{"compound": "B in place of Si at the interface of C49-TiSi2(131) on Si(111)", "system": "1.3×10¹⁴ per cm²", "method": "r2SCAN meta-GGA", "remark": "another sort of site lies lower; an idealized interface; this method failed its lab check", "energy relative to the main interface site (in place of Si, in the interior of C49-TiSi2) [eV]": 0.01}
{"compound": "TiN(111)/GaN(101̄0) interface with C substituted for N", "system": "3.03×10¹⁴ cm⁻²", "method": "r2SCAN meta-GGA", "remark": "the contact is strongly strained; a lone dopant may differ; an idealized interface; this method failed its lab check on Si and Ge", "energy relative to the main interface site (in place of N, in the third atomic layer of TiN) [eV]": 0.00, "energy relative to the main interface site (in place of N, in the interior of TiN) [eV]": -0.66}
{"compound": "C in place of Si at the interface of Ti5Si3(0001) on Si(111)", "system": "1.95×10¹⁴ per cm²", "method": "r2SCAN meta-GGA", "remark": "another sort of site lies lower; the contact is strongly strained; a lone dopant may differ; an idealized interface; this method failed its lab check", "energy relative to the main interface site (in place of Si, in the interior of Si) [eV]": 2.72, "energy relative to the main interface site (in place of Si, in the sixth atomic layer of Si) [eV]": 2.60, "energy relative to the main interface site (in place of Si, in the third atomic layer of Si) [eV]": 2.47, "energy relative to the main interface site (in place of Si, in the first atomic layer of Si) [eV]": 2.01, "energy relative to the main interface site (in place of Si, in the second atomic layer of Ti5Si3) [eV]": 0.00, "energy relative to the main interface site (as an interstitial, in the interface) [eV]": -0.84}
{"compound": "Sn_Si substitutional impurity at the PtSi(001)∥Si(001) interface", "system": "0.84×10¹⁴ cm⁻²", "method": "r2SCAN meta-GGA", "remark": "an idealized interface; this method failed its lab check", "energy relative to the main interface site (in place of Si, in the interior of Si) [eV]": 0.84, "energy relative to the main interface site (in place of Si, in the seventh atomic layer of Si) [eV]": 0.85, "energy relative to the main interface site (in place of Si, in the third atomic layer of Si) [eV]": 0.51, "energy relative to the main interface site (in place of Si, in the second atomic layer of Si) [eV]": 0.19, "energy relative to the main interface site (in place of Si, in the first atomic layer of Si) [eV]": 0.00, "energy relative to the main interface site (in place of Si, in the second atomic layer of PtSi) [eV]": 0.22}